Crystal  Space group  Theory  Result
K4SiGeAs4  I222  HSE06  volume of the conventional unit cell 611.0 Å³; number of formula units Z 2
Mo2NbN3  P-3m1  AM05  volume of the conventional unit cell (6 atoms) 60.60 Å³
CrThGeO7  R3m  r²SCAN  volume of the conventional unit cell (hexagonal axes, Z = 3) 685.8 Å³
SrCaZr2N4  Imma  HSE06  volume of the conventional unit cell 442.2 Å³; number of formula units Z 4
La4FeGa3O12  R-3c  r²SCAN+U  volume of the conventional unit cell (hexagonal axes, Z = 6) 1428 Å³; volume per atom 11.90 Å³
Pd2Pt3Ga  C2/m  r²SCAN  volume of the conventional unit cell 359.5 Å³; number of formula units Z 4
Cs2K2TiO4  I-42m  r²SCAN+rVV10  volume of the conventional unit cell (18 atoms) 461.2 Å³; volume per atom 25.62 Å³
SnHfO4  Pnc2  SevenNet-0 (machine-learned potential)  volume of the conventional unit cell 149.0 Å³; number of atoms in the cell 12
CaRh5  P6/mmm  r²SCAN  volume of the conventional unit cell (6 atoms) 100.9 Å³; volume per atom 16.82 Å³
RbCdBr3  Pm-3m  r²SCAN  volume of the conventional unit cell 167.2 Å³; number of atoms in the cell 5; volume per atom 33.44 Å³
InAl3P2Sb2  Amm2  r²SCAN0  volume of the conventional unit cell 408.4 Å³; number of atoms in the cell 16
CaRu2Ni3  P6/mmm  SevenNet-0 (machine-learned potential)  volume of the conventional unit cell 89.20 Å³; number of formula units Z 1; volume per atom 14.87 Å³
ordered Hg0.5Cd0.5S  R3m  r²SCAN  volume of the conventional unit cell (hexagonal axes) 309.7 Å³; number of atoms in the cell 12
Ti  Fm-3m  PBE  volume of the conventional unit cell 69.37 Å³; number of atoms in the cell 4
La2Rh4NiPdB2  I4/mmm  MACE-MPA-0 (machine-learned potential)  volume of the conventional unit cell (Z = 2) 311.6 Å³
LiTa3Rh4Sb4  I-42m  r²SCAN  volume of the conventional unit cell (24 atoms) 465.8 Å³